{"formula": "Mn₂PO₃N", "sg": "Cm", "xc": "r2SCAN+rVV10", "volume of the conventional unit cell [Å³]": 182.8, "number of atoms in the cell": 14}
{"formula": "elpasolite Cs₂KYbF₆", "xc": "DFT-r2SCAN", "unit cell volume [Å³]": 824.8, "number of atoms in the cell": 40}
{"formula": "zinc tin oxide (ZnSnO₂)", "sg": "P4/nmm", "xc": "DFT-PBEsol", "unit-cell volume [Å³]": 132.1, "number of atoms in the cell": 8}
{"formula": "copper selenide (Cu₃Se₂)", "sg": "Cmcm", "xc": "DFT-PBEsol", "volume of the conventional unit cell [Å³]": 308.0, "number of atoms in the cell": 20}
{"formula": "SrCa₃Pd intermetallic", "sg": "R3m", "xc": "DFT-r2SCAN", "cell volume V (hexagonal axes) [Å³]": 587.0, "number of formula units Z": 3}
{"formula": "sodium metaborate (NaBO₂)", "sg": "R-3c", "xc": "DFT-r2SCAN", "unit cell volume (hexagonal axes, Z = 18) [Å³]": 773.3, "volume per atom [Å³]": 10.74}
{"formula": "4H-Ag", "sg": "P63/mmc", "xc": "EAM (force field)", "cell volume [Å³]": 68.64, "number of atoms in the cell": 4}
{"formula": "Sm2O2Te", "sg": "I4/mmm", "xc": "DFT-r2SCAN", "volume of the conventional unit cell [Å³]": 205.0, "number of atoms in the cell": 10, "volume per atom [Å³]": 20.50}